According to DFT-PBEsol, InGa4P2Sb3 (space group R3m) (at 2 GPa) has a volume of 25.3 Å³/atom.
At the DFT-PBEsol level, In6AlP3As4 (space group R3m) shows a volume of 20.9 Å³/atom.
According to N12, orthorhombic InCu2BaSe2S2 (space group Fmm2, no. 42) has a volume of 23.2 Å³/atom.
At the DFT-r2SCAN level, tetragonal Al2GaP2As (space group I-4m2, no. 119) (+4.5% equibiaxial strain in (001)) shows a volume of 22.1 Å³/atom.
At the DFT-r2SCAN level, tetragonal GdLiOS (space group P4/nmm, no. 129) shows a volume of 16.0 Å³/atom.
According to r2SCAN+rVV10, La2Co2S5 (space group Pnma) has a volume of 20.3 Å³/atom.
At the r2SCAN+rVV10 level, rhombohedral NbTeSe (space group R3m, no. 160) shows a volume of 24.8 Å³/atom.
At the r2SCAN+rVV10 level, triclinic C17H11N3 (space group P-1, no. 2) shows a volume of 9.7 Å³/atom.
According to DFT-PBEsol, Ca2PbSe3 (space group P-3m1) has a volume of 26.5 Å³/atom.
According to r2SCAN+rVV10, tetragonal NaCsSb (space group I4/mmm, no. 139) has a volume of 41.0 Å³/atom.
At the DFT-r2SCAN level, cubic Pt3Pr3Sb4 (space group I-43d, no. 220) shows a volume of 24.9 Å³/atom.
According to DFT-r2SCAN, tetragonal Ga2ZnY3 (space group I4/mmm, no. 139) (I4/mmm-type order, 56% pairs of dissimilar atoms) has a volume of 22.6 Å³/atom.